Computed values

Compound, Symmetry, Functional, Remark, ΔH_f [eV/atom]
InZr2C MAX phase, P63/mmc, mBEEF, doubtful: it includes the strain energy of another functional's geometry, -0.8
monoclinic Cd2As3P, C2, r2SCAN+rVV10, -, -0.1
RbMgAgTe2, I-4m2, r2SCAN meta-GGA, -, -0.9
Zr3TiS8, P-43m, GGA-PBEsol, -, -1.3
tetragonal Zn5MgSr, I-4m2, DFT-LDA, doubtful: it includes the strain energy of another functional's geometry, -0.2
triclinic C5H8Cl8N6O4P6, P-1, r2SCAN+rVV10, -, -0.7
monoclinic La4NCl5, C2/m, vdW-DF3-opt2, -, -2.2
triclinic SnCdGe2P3As, P1, r2SCAN+rVV10, doubtful: it includes the strain energy of another functional's geometry, 0.0